Calculated properties

formula; space group; method; result
rhombohedral Bi₃InS₆; R3m; r2SCAN+rVV10; "unit cell volume (hexagonal axes) 756.0 Å³; number of formula units Z 3"
tetragonal Zr₂MgIn; I4/mmm; r²SCAN; unit cell volume (8 atoms) 174.6 Å³
tetragonal Mg₄In₂N; I4₁/amd; r2SCAN+rVV10; "unit cell volume 504.0 Å³; number of formula units Z 4; volume per atom 18.00 Å³"
monoclinic C₁₃H₁₀N₄O₅; C2; r2SCAN+D3(BJ); unit cell volume (64 atoms) 609.1 Å³
monoclinic CuCo(CN)₂; Cc; r²SCAN; "unit cell volume 347.8 Å³; number of formula units Z 4"
Heusler YCu₂In; Fm3̄m; r²SCAN; "unit cell volume 287.0 Å³; number of formula units Z 4; volume per atom 17.94 Å³"
CeIr2; Fd-3m; MS2; "unit cell volume 424.1 Å³; number of formula units Z 8"
orthorhombic CuSbS; Pnma; PBEsol; "unit cell volume 261.9 Å³; number of formula units Z 4"